compound, symmetry, case, experiment, functional, remark, result
orthorhombic Mn3N, No. 38, -, -, r²SCAN, -, single-crystal elastic constant C11 257 GPa; single-crystal elastic constant C12 23.2 GPa; single-crystal elastic constant C13 15.9 GPa; single-crystal elastic constant C22 232 GPa; single-crystal elastic constant C23 60.0 GPa; single-crystal elastic constant C33 228 GPa
delafossite CuRhO2, No. 166, temperature: 300, -, GGA-PBEsol, -, "κ_lat,c (300 K, BTE, PBEsol) 60.60 W/mK"
orthorhombic HfTa5W6, No. 71, -, -, r²SCAN, -, "Drude plasma frequency 6.75 eV; rms Fermi velocity ⟨v_F²⟩^(1/2) 5.86 ×10⁵ m/s; resistivity–mean free path product (ρλ) 6.94 ×10⁻¹⁶ Ω m²; smallest principal plasma frequency 6.27 eV; ω_p,max 7.54 eV; figure of merit ρλ along the optimal transport axis 5.65 ×10⁻¹⁶ Ω m²"
BaCu(TeO3)2, C2/c, at 600 K, -, r²SCAN, -, a-axis lattice thermal conductivity of a single 100 nm grain 0.66 W/mK; phonon thermal conductivity in the b direction inside one 100 nm grain 1.2 W/mK; κ_L ∥ c (within one 100 nm grain) 1.0 W/mK
NbIr2Te6, C2/m, -, -, r2SCAN+rVV10, -, number of electrons in occupied 5d states per Ir atom 8.1; centroid of the occupied Ir 5d PDOS (E_F = 0) -3.07 eV; number of electrons in occupied 4d states per Nb atom 4.4; centroid of the occupied Nb 4d PDOS (E_F = 0) -2.45 eV; number of electrons in occupied 5s states per Te atom 1.8; centroid of the occupied Te 5s PDOS (E_F = 0) -11.85 eV
tetragonal BaAu2O4, No. 88, -1.2% uniaxial strain along [001], -, GGA-PBEsol, -, energy difference ΔE with respect to the unstrained lattice 1.058 meV per atom; uniaxial stress σ (positive in tension) -1.844 GPa
chalcopyrite ZnSnAs2, -, -, "transverse speed of sound 2.49 km/s, Debye temperature 271 K (from data near 4 K, thermal conductivity)", LDA, -, P-wave velocity 4.43 km s⁻¹; transverse acoustic velocity 2.46 km s⁻¹; Debye temperature 279 K
monoclinic SbF5, No. 15, -, -, r2SCAN+rVV10, -, Sb-site V_zz 33.6 ×10²¹ V/m²; (V_xx − V_yy)/V_zz at the Sb site 0.01; abs(C_Q) for Sb 441 MHz; Sb NQR frequency ν_NQR (highest line) 132 MHz
In2S3, C2/m, -, -, r²SCAN, -, single-crystal elastic constant C46 -0.3 GPa
monoclinic Gd(IO3)3, No. 14, -, -, HSE, -, ε_∞ 3.49; RI 1.87; optical birefringence 0.075; reflectivity below the band gap 0.092; electronic polarizability α_e 22.1 Å³ per formula unit
tetragonal Nb2Co2In, No. 127, -, -, PBEsol+DMFT, -, largest paramagnetic-state d-shell local moment at long times 0.206 Bohr magnetons; maximum instantaneous local moment of a d shell 1.748 Bohr magnetons; quasiparticle mass enhancement 1.328
tetragonal BaAg4Sb3, No. 123, -, -, r2SCAN+rVV10, -, "abs. cross section per particle volume (small sphere in water, 400–700 nm) 13 μm²/μm³; abs. cross section per particle volume (small sphere in water, 700–1350 nm) 8.6 μm²/μm³"
rutile VO2, No. 136, -, -, r2SCAN+U, -, number of electrons in occupied 3d states per V atom 2.9; centroid of the occupied V 3d PDOS (E_VBM = 0) -3.47 eV; number of electrons in occupied 2p states per O atom 4.9; centroid of the occupied O 2p PDOS (E_VBM = 0) -3.85 eV
indium phosphide/Zn0.1875Cd0.3125Mg0.5Se (substrate: InP(110)), -, -, -, HSE06 + spin-orbit coupling, this method failed a lab check: barrier for electrons, electron barrier from InP into Zn0.1875Cd0.3125Mg0.5Se 0.283 eV
monoclinic MoAsO4, No. 9, -, -, r2SCAN+U, -, enthalpy of formation -1.6 eV per atom
trigonal Cr2PSe6, No. 162, -, -, HSE, -, theoretical energy band gap 0.0 eV
cubic BaYMnH6, No. 216, -, -, HSEsol, -, net magnetization 0.0 μB per atom
monoclinic La4RuCu, No. 15, -, -, r²SCAN, -, λ_dip (reflectance) 410 nm; reflectance R(λ_dip) 45 %
SrCu5Si2, Immm, -, -, r²SCAN, -, avg. Bader vol. (Sr) 17.6 Å^3; avg. Bader vol. (Cu) 14.9 Å^3; avg. Bader vol. (Si) 16.3 Å^3
tetragonal ordered In0.5Al0.5P, No. 115, -3% biaxial strain in the (100) plane, -, r²SCAN, -, volume 22 A^3/atom
2H-TaTe2, -, -, TaTe2 (phase not stated): density 9.4 g/cm³ (monoclinic), r2SCAN+rVV10, -, energy above the convex hull 26 meV per atom; mass per unit volume 8.75 g/cm³; DFT+SOC formation energy -0.397 eV per atom
PbAl2O4, Ama2, -, PbAl2O4 (P21): density 5640 kg/m³, r²SCAN, -, mass per unit volume 5.42 g/cm³; E_hull (compound itself excluded from the hull) 5 meV per atom; cohesive energy 5.76 eV per atom
tetragonal Al2PN, No. 123, -, -, HSE, -, volume 12 A^3/atom
orthorhombic Ba2MnScS5, No. 36, -, -, r2SCAN+rVV10, -, enthalpy of formation -2.0 eV per atom